Computed values

Zn₂KAs₂ (space group #164)
functional: DFT (r2SCAN)
net magnetisation per formula unit: 0.00 μ_B

NbIn₁₇Se₂₇ (space group #1)
functional: DFT (r2SCAN)
net magnetisation per formula unit: 0.00 μ_B

Co₂Si (dicobalt silicide) (space group #62)
functional: optB86b-vdW
net magnetisation per formula unit: 0.46 μ_B

Pd₂Sr₂Sb (space group #15)
functional: r²SCAN+rVV10
net magnetisation per formula unit: 0.00 μ_B

CoFeTiO5 (space group Cm)
functional: DFT (r2SCAN)
net magnetisation per formula unit: 0.00 μ_B

TiBr₂ (titanium dibromide) (space group #164)
functional: PBE0
remark: in its own antiferromagnetic order
net magnetisation per formula unit: 0.00 μ_B

MnAu2 (space group I4/mmm)
functional: DFT (PBEsol)
net magnetisation per formula unit: 4.03 μ_B

TlLu(SeO3)2 (space group P-3m1)
functional: DFT (r2SCAN)
net magnetisation per formula unit: 0.00 μ_B